Calculated properties

Formula & Space group & Theory & Centre of the most intense infrared absorption band [cm-1] & IR intensity of the most intense mode [km/mol] & Total IR intensity [km/mol] & Highest longitudinal-optic (LO) polar mode frequency [cm-1] \\
\hline
barium manganese oxide Ba$_2$Mn$_2$O$_5$ & Pbam, orthorhombic & r2SCAN+U and HSE06 & 470 & 1474 & 8933 & 678 \\
Ba2Ag2TeSF2 & P4mm & r2SCAN & 198 & 489 & 2112 & 333 \\
YCuOTe & P4/nmm, tetragonal & r2SCAN & 349 & 1493 & 2835 & 547 \\
potassium sodium gallium oxide KNa$_2$GaO$_3$ & Pnma, orthorhombic & r2SCAN & 643 & 444 & 2703 & 761 \\
ZnSb2 & P21/c & r2SCAN+rVV10 and r2SCAN & 184 & 19.3 & 130 & 222 \\
ScInSe3 & Cmc21 & r2SCAN+rVV10 and r2SCAN & 196 & 549 & 1843 & 288 \\
LaAuTe2 & Pbcm & r2SCAN+rVV10 and r2SCAN & 123 & 218 & 738 & 164 \\
Mn$_3$Si$_2$Te$_6$ & P$\bar{3}$1c, trigonal & r2SCAN+rVV10 and HSE06 & 355 & 944 & 2583 & 367 \\
PbBAsO$_5$ & P3$_1$, trigonal & r2SCAN & 797 & 1013 & 6637 & 1128 \\
keutschite (AgCu$_2$AsS$_4$) & - & r2SCAN & 340 & 423 & 1259 & 357 \\
monoclinic K$_2$SnCl$_6$ & - & r2SCAN+rVV10 and r2SCAN & 306 & 169 & 1060 & 334 \\
rubidium nickel oxide Rb$_3$NiO$_2$ & P4$_2$/mnm, tetragonal & r2SCAN+rVV10 and HSE06 & 674 & 982 & 1601 & 715 \\
barium indium aluminum fluoride BaInAlF$_6$ & P3m1, trigonal & r2SCAN & 577 & 1034 & 2897 & 648 \\
NiSO$_4$ & Cmcm, orthorhombic & r2SCAN+U and HSE06 & 975 & 1318 & 4042 & 1281 \\
cesium samarium cadmium telluride CsSmCdTe$_3$ & Cmcm, orthorhombic & r2SCAN+rVV10 and r2SCAN & 97 & 287 & 792 & 170 \\
yttrium silver zirconium sulfide YAgZrS$_4$ & Imma, orthorhombic & r2SCAN & 141 & 1170 & 4139 & 352 \\